PtNi3Al4 (space group P4/mmm) | rVV10 | unit cell volume (Z = 1): 103.5 Å³ | volume per atom: 12.94 Å³
Sr2BeAs2 (space group Ibam) | PBE | unit cell volume: 506.2 Å³ | number of formula units Z: 4
KBa4GeSe4 (space group P-42m) | r2SCAN | unit cell volume (40 atoms): 1450 Å³
YSc2Ni3 (space group P4/mmm) | PET-OMat-S (machine-learned potential) | unit cell volume: 101.6 Å³ | number of formula units Z: 1
In5AlN6 (space group P31m) | GFN1-xTB (tight binding) | unit cell volume (Z = 1): 197.7 Å³
niobium mononitride (space group P6_3mc) | LDA | unit cell volume (Z = 2): 50.66 Å³ | volume per atom: 12.66 Å³
lithium aluminum disulfide (space group P4_12_12) | r2SCAN | unit cell volume: 327.7 Å³ | number of atoms in the cell: 16
Co3InN (space group Pm-3m) | MACE-MPA-0 (machine-learned potential) | unit cell volume: 56.50 Å³ | number of formula units Z: 1